{"compound": "GaAs with 33% AlAs, doped with 10^17.53 cm⁻³ Be, grown at 600 °C with anion share 0.42", "method": "HSE (33% exact exchange) defect energies in mass action", "log10 of the free hole concentration p in cm⁻³": 17.47, "supersaturation in energy terms [eV]": -0.401}
{"compound": "ScCrZrO₅", "space_group": "No. 36", "method": "PBE", "calculated density [g/cm³]": 4.29, "signed distance to the hull of all other phases (positive above) [meV atom⁻¹]": 68, "cohesive energy [eV/atom]": 6.70}